- NiO (nickel oxide) [P4₂/mmc, no. 131]: DFT (LDA) unit cell volume (Z = 2) 37.21 Å³
- S5 Ta2 [C2/m, no. 12]: DFT-r2SCAN volume of the unit cell 419.9 Å³, number of formula units Z 2, volume per atom 30.00 Å³
- In3GaP4 [Pmm2]: DFT-PBEsol conventional cell volume 191.8 Å³, number of atoms in the cell 8, volume per atom 23.98 Å³
- Ge1 In1 Sc1 [Cmcm, no. 63]: DFT-r2SCAN cell volume V (12 atoms) 249.7 Å³
- N2 Ti3 [R3̄c, no. 167]: DFT-r2SCAN volume of the conventional unit cell (hexagonal axes) 333.6 Å³, number of formula units Z 6
- Al2 Co3 Fe1 [P3̄m1, no. 164]: PET-OMat-S (machine-learned potential) conventional cell volume 69.43 Å³, number of atoms in the cell 6
- In1 Rh2 Sc1 [Fm3̄m, no. 225]: DFT-r2SCAN cell volume (Z = 4) 261.1 Å³
- AuPSe4 [P-1]: r²SCAN+rVV10 volume of the unit cell 343.0 Å³, number of atoms in the cell 12
- Pd2B [P63/mmc]: DFT-PBEsol unit cell volume 72.78 Å³, number of atoms in the cell 6
- Hf1 O8 Ta1 V2 [C2/m, no. 12]: PET-OMat-S (machine-learned potential) volume of the conventional unit cell 276.3 Å³, number of atoms in the cell 24
- Cu9 Eu1 Mg2 [P6₃/mmc, no. 194]: DFT-r2SCAN cell volume (Z = 2) 348.7 Å³, volume per atom 14.53 Å³
- C3 Pb7 Si2 [Cm, no. 8]: DFT-r2SCAN cell volume 625.0 Å³, number of atoms in the cell 24
- Ni2 W1 [P6/mmm, no. 191]: DFT-PBEsol unit cell volume (Z = 1) 35.93 Å³
- As1 Ca1 Co1 F1 O4 [C2/c, no. 15]: r²SCAN+U conventional cell volume 395.5 Å³, number of atoms in the cell 32
- ordered Hg₀.₅Cd₀.₅As₂ [C222₁, no. 20]: r²SCAN+rVV10 cell volume (24 atoms) 600.7 Å³
- Cs2 K1 Nb1 Sn5 [Cmcm, no. 63]: DFT-PBE unit-cell volume (36 atoms) 1475 Å³, volume per atom 40.97 Å³